Calculated properties

crystal	symmetry	method	highest mode slope [cm-1/GPa]	highest mode Gruneisen parameter	least Gruneisen parameter of modes from 50 cm-1	bulk modulus [GPa]
EuOs2P2	I4/mmm	DFT-r2SCAN	0.6	0.10	-0.6	67
CaLaGaO4	Pnma	DFT-r2SCAN	6.5	1.13	-0.9	114
Y6TeO12	R-3	DFT-r2SCAN	5.4	1.18	0.84	154
Nd2MgCu2	P4/mbm	DFT-r2SCAN	5.5	1.65	0.6	58
MgIn2O4	P4122	DFT-r2SCAN	6.0	1.40	-0.8	156
Hf3Cu4Si4	Immm	DFT-r2SCAN	4.2	1.72	1.5	163
CdIn4Sb4Se	R3m	r2SCAN+rVV10	5.4	1.21	0.8	46